First-principles data

When Nb2NiSe4S2 in C2/m is calculated with r2SCAN+rVV10, the cell volume V is 378.4 Å³ and the number of formula units Z is 2. We ran r2SCAN+U+rVV10 on Cu9Si12CO32F6 in P-1 and found that its cell volume V (60 atoms) is 754.2 Å³. We ran HSE12s on ZnPd₃ in I4/mmm, no. 139 and found that its cell volume V (8 atoms) is 117.5 Å³ and its volume per atom is 14.69 Å³. We ran PET-MAD-S 1.6 (machine-learned potential) on BaInTe2F in P4/mmm and found that its cell volume V (Z = 1) is 148.9 Å³ and its volume per atom is 29.77 Å³. When HfNiSi2 in P4/mmm is calculated with WC, the cell volume V (Z = 1) is 55.73 Å³. We ran vdW-DF-C09 on cubic ScPb2TaO6 in Fm-3m and found that its cell volume V (40 atoms) is 534.6 Å³. When Zn₂Ba₃P₄ in C2/m, no. 12 is calculated with r2SCAN+D3(BJ)-ATM, the cell volume V (Z = 2) is 459.0 Å³ and the volume per atom is 25.50 Å³. We ran DFT (PBE) on Ir₆Ce₂B₃ in Pmm2, no. 25 and found that its cell volume V (Z = 1) is 158.5 Å³.